{"compound": "δ′-niobium nitride", "method": "AM05", "(ρλ)_ab [10⁻¹⁶ Ω m²]": 23.69, "(ρλ)_c [10⁻¹⁶ Ω m²]": 15.92}
{"compound": "ferric titanate", "space_group": "Cc", "method": "r2SCAN+U", "density [g/cm3]": 4.73, "formation energy ΔE_cp relative to the most competing phases [meV atom⁻¹]": 23, "observed": "Fe2TiO5 (pseudobrookite, Cmcm): density 4.4 g/cm³"}